Simulation summary

Zn2SiO4 (I-42d), -3% uniaxial strain along [001]
functional: TPSS
mean electron mass: 0.33 electron masses

trigonal ordered K1.5Na0.5SO3 (P-3m1)
functional: r²SCAN
mean electron mass: 1.80 electron masses

monoclinic Cs3Cr2SnCl9 (C2)
functional: r2SCAN+U+rVV10
mean electron mass: 0.77 electron masses

rhombohedral BiSbSeTe2 (R-3m), 2D sheet, 1 layer
functional: r2SCAN+D4
mean electron mass: 0.11 electron masses

monoclinic LaSe2F (Cm)
functional: r²SCAN
mean electron mass: 0.41 electron masses

orthorhombic Ba4CoTa10O30 (Imm2)
functional: r2SCAN+U
mean electron mass: 0.62 electron masses

orthorhombic SrLaAuSeS2 (Cmcm)
functional: r2SCAN+rVV10
mean electron mass: 0.37 electron masses

tetragonal lanthanum orthovanadate (I41/a)
functional: r²SCAN
mean electron mass: 3.50 electron masses

tetragonal Pb4CaO5 (I4/m)
functional: GGA-PBEsol
mean electron mass: 0.17 electron masses

monoclinic ordered Ba1.5SrCa0.5SiCl2 (C2)
functional: r²SCAN
remark: doubtful: the gap is so narrow that the bands may be inverted
mean electron mass: 0.44 electron masses

orthorhombic Cs2MnZrS4 (Fddd)
functional: r2SCAN+rVV10
mean electron mass: 2.80 electron masses

tetragonal AgAuZnSiS4 (I-4), +2% biaxial strain in the (001) plane, other dimensions held
functional: r²SCAN
mean electron mass: 0.19 electron masses

monoclinic Cu10Te4S13 (Cm)
functional: r²SCAN
mean electron mass: 0.95 electron masses

NaBaAs (P-62m)
functional: r2SCAN+rVV10
mean electron mass: 0.35 electron masses

Ba3GeO4 (Pmn21)
functional: r²SCAN
mean electron mass: 1.30 electron masses

monoclinic ordered Bi2Te2Se0.5S0.5 (P2/m)
functional: SCAN+rVV10
remark: doubtful: the gap is so narrow that the bands may be inverted
mean electron mass: 0.08 electron masses

tetragonal Mg4GeSe5 (I4/m)
functional: HISS
mean electron mass: 0.15 electron masses

monoclinic Gd5O4(SeO3)2Cl3 (C2/m)
functional: r²SCAN
mean electron mass: 8.20 electron masses

triclinic Cs2SeSO5 (P1)
functional: GGA-PBEsol
remark: doubtful
mean electron mass: 3.39 electron masses

hexagonal La2ScFeO6 (P-6m2)
functional: HSE06
mean electron mass: 0.60 electron masses

LaBiOS2 (P4/nmm)
functional: r2SCAN+rVV10
mean electron mass: 0.21 electron masses

Li2HgGa2Cl6 (P-1)
functional: r2SCAN+rVV10
mean electron mass: 1.00 electron masses

orthorhombic SrGe4Se5 (Immm)
functional: OFR2
mean electron mass: 0.14 electron masses

monoclinic RbCoTiS3 (P21/m)
functional: r²SCAN
mean electron mass: 1.20 electron masses